Calculated properties

crystal; space group; theory; result
Pt₂PdRh; #123; DFT-r2SCAN; "electric field gradient Vzz at Rh -1.58 ×10²¹ V/m²; EFG asymmetry (Rh) 0.00; electric field gradient Vzz at Pd 0.59 ×10²¹ V/m²; EFG asymmetry (Pd) 0.00; Pd NQCC (absolute value) 9.35 MHz; frequency of the uppermost Pd NQR line 2.81 MHz"
GdTe₃; #63; r2SCAN+rVV10; "avg. Bader vol. (Gd) 18.3 Å3; avg. Bader vol. (Te) 34.3 Å3"